DFT results

According to r2SCAN+rVV10, orthorhombic CsAgCmSe<sub>3</sub> (Cmcm, #63) has a net moment of 6.01 μB per formula unit, a magnetisation of 0.39 T and a spin polarisation at Fermi level of 92 %.